Formula & Symmetry & Functional & Result & experimental value \\
\hline
intermetallic Nb$_{3}$Ru$_{2}$Au & P4/mmm, no. 123 & DFT-r2SCAN & energy above hull 63 meV/atom; cohesive energy 6.09 eV/atom; states at Fermi level 0.77 per eV per atom; unenhanced Sommerfeld coefficient 10.86 mJ/(mol K²); density 11.37 g/cm³; formation energy with spin-orbit coupling -0.217 eV/atom & - \\
BaNiGe & Pnma & PBEsol+DMFT at 600 K with a fixed double counting & magnetic ions' share of the states at the poorer edge of the gap by DMFT, taken as 0 if there is no gap or a wide band sets it 0.00 %; electronic heat capacity coefficient by DMFT 6.18 mJ/(mol K²) & - \\
CrB-type RhTh & - & DFT-r2SCAN & energy above hull 0.0 meV/atom; cohesive energy 6.69 eV/atom; states at Fermi level 0.58 per eV per atom; unenhanced Sommerfeld coefficient 2.74 mJ/(mol K²); density 11.99 g/cm³; formation energy with spin-orbit coupling -1.015 eV/atom & formation enthalpy = -232.6 kJ/mol (orthorhombic, 298 K) \\
Y$_{2}$PtSi$_{3}$ (yttrium platinum silicide) & P6/mmm, no. 191 & DFT-r2SCAN & vibrational entropy (50 K) 15.6 J/(mol K); vibrational entropy (100 K) 55.8 J/(mol K); vibrational entropy (200 K) 126.6 J/(mol K); vibrational entropy (298 K) 177.0 J/(mol K); vibrational entropy (600 K) 275.4 J/(mol K); vibrational entropy (1000 K) 350.4 J/(mol K) & - \\
Ba$_{2}$AuAs (barium gold arsenide) & Fm$\bar{3}$m, no. 225 & r2SCAN+rVV10 & isochoric heat capacity (50 K) 67.2 J/(mol K); isochoric heat capacity (100 K) 89.2 J/(mol K); isochoric heat capacity (200 K) 96.8 J/(mol K); isochoric heat capacity (298 K) 98.4 J/(mol K); isochoric heat capacity (600 K) 99.6 J/(mol K); isochoric heat capacity (1000 K) 99.6 J/(mol K) & - \\
Pd$_{6}$Sr$_{2}$SiP & R$\bar{3}$m, no. 166 & DFT-r2SCAN & energy above hull 31 meV/atom; cohesive energy 4.41 eV/atom; states at Fermi level 0.43 per eV per atom; unenhanced Sommerfeld coefficient 10.0 mJ/(mol K²); density 7.34 g/cm³ & - \\
intermetallic Pt$_{3}$Pd$_{4}$ & R3, no. 146 & PBEsol+DMFT & electronic heat capacity coefficient γ 32.123 mJ/(mol K²) & - \\
La$_{6}$As$_{3}$PSe$_{2}$ & C2/m, no. 12 & r2SCAN+rVV10 & energy above hull 6 meV/atom; cohesive energy 5.66 eV/atom; states at Fermi level 0.31 per eV per atom; unenhanced Sommerfeld coefficient 8.8 mJ/(mol K²); density 6.02 g/cm³ & - \\